Computed values

orthorhombic CrF2MnO3 (space group #63) was studied in PBE+U, where its unit cell volume equals 371.8 Å³ and its number of atoms in the cell equals 28. chalcopyrite ZnGeP2 (space group I-42d) was studied in DFT-LDA, where its unit cell volume equals 306.9 Å³ and its number of formula units Z equals 4. Within GGA-PBE, stannite Cu2HgSnSe4 (space group I-42m) is found to have a unit cell volume (Z = 2) of 409.0 Å³. Within r²SCAN, monoclinic HfIr6Sc3Zr2 (space group #12) is found to have a unit cell volume (24 atoms) of 411.5 Å³. rhombohedral Cl2SeY2 (space group #166) was studied in r2SCAN+D4, where its unit cell volume (hexagonal axes, Z = 3) equals 381.9 Å³ and its volume per atom equals 25.46 Å³. monoclinic FeSi2Y (space group #12) was studied in GGA-PBEsol, where its unit cell volume (8 atoms) equals 127.2 Å³. orthorhombic Co2Fe3Mn (space group #65) was studied in r²SCAN, where its unit cell volume equals 140.2 Å³ and its number of atoms in the cell equals 12. Within r2SCAN+U, Ce3AcTe2F8 (space group P3m1) is found to have a unit cell volume of 255.5 Å³ and a number of atoms in the cell of 14. monoclinic AsSeSi (space group #10) was studied in r2SCAN+rVV10, where its unit cell volume equals 152.8 Å³ and its number of atoms in the cell equals 6. Within SCAN, Au (space group Fm-3m) is found to have a unit cell volume (4 atoms) of 68.27 Å³ and a volume per atom of 17.07 Å³. monoclinic AsN4PSr (space group #9) was studied in PET-MAD-S 1.6 (machine-learned potential), where its unit cell volume equals 373.5 Å³ and its number of atoms in the cell equals 28. Within r2SCAN+rVV10, Na3NdTm2Se6 (space group C2/m) is found to have a unit cell volume (24 atoms) of 604.6 Å³ and a volume per atom of 25.19 Å³. cubic CsK2P (space group #225) was studied in r2SCAN+rVV10, where its unit cell volume equals 519.7 Å³ and its number of atoms in the cell equals 16. tetragonal Cu3Sb (tricopper antimonide) (space group #129) was studied in r²SCAN, where its unit cell volume equals 133.3 Å³, its number of formula units Z equals 2 and its volume per atom equals 16.66 Å³. monoclinic NaO2Ta (space group #11) was studied in r²SCAN, where its unit cell volume equals 88.96 Å³ and its number of atoms in the cell equals 8. CoPd (space group P4/mmm) was studied in GGA-PBEsol (remark: not the ground state), where its unit cell volume equals 25.64 Å³ and its number of atoms in the cell equals 2.